| compound | symmetry | system | method | remark | result |
|---|---|---|---|---|---|
| Li₂AuSb | F4̄3m | - | DFT-r2SCAN | metallic, and in good metals electrons carry most of the heat | ratio of bulk to shear moduli (K/G) 2.41; P-wave velocity VP 3.47 km s⁻¹; shear sound velocity 1.79 km s⁻¹; vm 2.01 km s⁻¹; Debye characteristic temperature 230 K; κ_min 0.58 W m⁻¹ K⁻¹ |
| Sr2InNbO6 | P21/c | Sn on In's site | r²SCAN with HSE06 band edges | - | 0–0 transition energy for hole capture starting from charge state 0 4.47 eV; relaxation energy E_rel (hole capture, initial charge 0) 0.84 eV; average phonon energy for hole capture in charge state 0 79 meV; Huang–Rhys factor (lower bound) for hole capture in the 0 charge state 10.7; classical hole capture barrier (q = 0) 3.90 eV; photoluminescence peak energy for radiative recombination of a valence-band hole with the defect in charge state 0 3.62 eV |
| HfGeSe₄ | Cmc2₁ | - | DFT-HSE06 | - | calculated smallest direct band-gap energy Eg,dir 1.21 eV; calculated Eg (with SOC) 1.15 eV; calculated minimum vertical band gap in the presence of SOC 1.19 eV |
| Sc₂MgRh₄In | P4/mmm | - | DFT-r2SCAN | - | occupation n_5p per In atom 2.2; normalized first moment of the occupied In 5p projected density of states about EF -3.20 eV |